DFT results

intermetallic Ba2MgPt3Ga4 (P-4m2) by r2SCAN -> absorption cross section per particle volume (C_abs/V) for a small sphere immersed in water, 400 to 700 nm 25 μm²/μm³, absorption cross section per particle volume (C_abs/V) for a small sphere immersed in water, 700 to 1350 nm 6.1 μm²/μm³
hafnium titanium carbide (Hf2TiC3) (P-3m1) by r2SCAN -> absorption cross section per particle volume (C_abs/V) for a small sphere immersed in water, 400 to 700 nm 15 μm²/μm³, absorption cross section per particle volume (C_abs/V) for a small sphere immersed in water, 700 to 1350 nm 6.6 μm²/μm³
Ag5Au3 (Cmmm) by r2SCAN -> absorption cross section per particle volume (C_abs/V) for a small sphere immersed in water, 400 to 700 nm 40 μm²/μm³, absorption cross section per particle volume (C_abs/V) for a small sphere immersed in water, 700 to 1350 nm 0.77 μm²/μm³
Y4C2Se (R-3m) by r2SCAN+rVV10 -> absorption cross section per particle volume (C_abs/V) for a small sphere immersed in water, 400 to 700 nm 14 μm²/μm³, absorption cross section per particle volume (C_abs/V) for a small sphere immersed in water, 700 to 1350 nm 9.1 μm²/μm³
NaCl-type LuS by r2SCAN -> absorption cross section per particle volume (C_abs/V) for a small sphere immersed in water, 400 to 700 nm 66 μm²/μm³, absorption cross section per particle volume (C_abs/V) for a small sphere immersed in water, 700 to 1350 nm 1.7 μm²/μm³
intermetallic LaZn11 (I4_1/amd) by r2SCAN -> absorption cross section per particle volume (C_abs/V) for a small sphere immersed in water, 400 to 700 nm 8.8 μm²/μm³, absorption cross section per particle volume (C_abs/V) for a small sphere immersed in water, 700 to 1350 nm 2.8 μm²/μm³
Ag2AuGe (C2/c) by r2SCAN -> absorption cross section per particle volume (C_abs/V) for a small sphere immersed in water, 400 to 700 nm 17 μm²/μm³, absorption cross section per particle volume (C_abs/V) for a small sphere immersed in water, 700 to 1350 nm 3.1 μm²/μm³
palladium arsenide (Pd2As) (P-62m) by r2SCAN -> absorption cross section per particle volume (C_abs/V) for a small sphere immersed in water, 400 to 700 nm 18 μm²/μm³, absorption cross section per particle volume (C_abs/V) for a small sphere immersed in water, 700 to 1350 nm 5.7 μm²/μm³
LaAgGa (P-6m2) by r2SCAN -> absorption cross section per particle volume (C_abs/V) for a small sphere immersed in water, 400 to 700 nm 21 μm²/μm³, absorption cross section per particle volume (C_abs/V) for a small sphere immersed in water, 700 to 1350 nm 4.8 μm²/μm³
scandium hafnium iridium germanide (Sc2HfIr3Ge3) (Amm2) by r2SCAN -> absorption cross section per particle volume (C_abs/V) for a small sphere immersed in water, 400 to 700 nm 13 μm²/μm³, absorption cross section per particle volume (C_abs/V) for a small sphere immersed in water, 700 to 1350 nm 5.2 μm²/μm³
intermetallic Mg3Rh3Ga2 (Immm) by r2SCAN -> absorption cross section per particle volume (C_abs/V) for a small sphere immersed in water, 400 to 700 nm 19 μm²/μm³, absorption cross section per particle volume (C_abs/V) for a small sphere immersed in water, 700 to 1350 nm 5.4 μm²/μm³
intermetallic LaAgAl6 (P4/mmm) by r2SCAN -> absorption cross section per particle volume (C_abs/V) for a small sphere immersed in water, 400 to 700 nm 9.9 μm²/μm³, absorption cross section per particle volume (C_abs/V) for a small sphere immersed in water, 700 to 1350 nm 4.7 μm²/μm³